Within r²SCAN, Rh2Mg2Si in P4/mbm, No. 127 is found to have a cell volume (Z = 2) of 159.3 Å³.
Ca3SnS4 in P4/mmm was studied in r²SCAN, where its unit cell volume (8 atoms) equals 188.6 Å³ and its volume per atom equals 23.57 Å³.
Within PBE+D3(BJ), AlInSe2Te in Cm, No. 8 is found to have a volume of the conventional unit cell of 254.7 Å³ and a number of formula units Z of 2.
Within HSE06+D3, C3H9ClSn in P2_1/m, No. 11 is found to have a cell volume V of 338.9 Å³, a number of formula units Z of 2 and a volume per atom of 12.10 Å³.